Simulation summary

Ga4Al2P3As3 (P1, No. 1) by PBEsol -> conventional cell volume 257.3 Å³, number of atoms in the cell 12, volume per atom 21.44 Å³
perovskite SrTaO2N (I4/mcm) by HSE06 -> unit cell volume 257.6 Å³, number of formula units Z 4
NaLi2BN2 (P-421m) by r2SCAN -> cell volume V 132.0 Å³, number of formula units Z 2
rock-salt TaC (Fm-3m) by PBEsol -> volume of the conventional unit cell (Z = 4) 87.71 Å³
Ge5SSe3Te (I4mm, No. 107) by HISS -> unit cell volume 465.6 Å³, number of formula units Z 2
Ir5Mn (P2/m, No. 10) by r2SCAN -> unit-cell volume (6 atoms) 84.36 Å³
Zr2HfC2 (P-3m1, No. 164) by r2SCAN -> conventional cell volume 77.25 Å³, number of formula units Z 1
RhAsTe (P213) by AM05 -> cell volume 236.5 Å³, number of formula units Z 4
AlLa2O2 (I4/mmm, No. 139) by HSE06 -> cell volume (Z = 2) 238.6 Å³
ZnC2N2S2 (C2/m, No. 12) by r2SCAN+rVV10 -> unit cell volume 235.1 Å³, number of formula units Z 2
Ga2Ca2Br (P63/mmc, No. 194) by rev-vdW-DF2 -> unit cell volume (10 atoms) 252.1 Å³, volume per atom 25.21 Å³
hexagonal titanium diboride by OFR2 -> unit cell volume (Z = 1) 25.54 Å³, volume per atom 8.512 Å³